Calculated properties

Formula & Symmetry & System & Method & Remark & E$_{f}$(q = +2, E$_{F}$ = E$_{VBM}$) [eV] & E$_{f}$(q = +1, E$_{F}$ = E$_{VBM}$) [eV] & E$_{f}$(q = 0, E$_{F}$ = E$_{VBM}$) [eV] & E$_{f}$(q = -2, E$_{F}$ = E$_{VBM}$) [eV] \\
\hline
CsTeSe$_{3}$ & P2$_{1}$/c & Te vacancy defect (Vac$_{Te}$), defect formation energy minimized over growth conditions & r2SCAN+rVV10 with HSE06 band edges & further charges may be stable; From another starting structure this defect rearranged the whole cell, so a lower form exists, its energies are upper limits, and its levels may be wrong & 1.29 & 0.94 & 0.60 & 1.79 \\